formula, space group, theory, result
ZnRu2O6, P42/mnm, DFT-r2SCAN, theoretical band gap 0.3 eV
Pt₄Mg₃Sc₂, "C2/m, monoclinic", DFT-r2SCAN, electric field gradient (EFG) V_zz at scandium nuclei 2.97 ×10²¹ V/m²; scandium electric field gradient (EFG) asymmetry parameter 0.16; abs(C_Q) for Sc 15.8 MHz; frequency of the uppermost Sc NQR line 3.38 MHz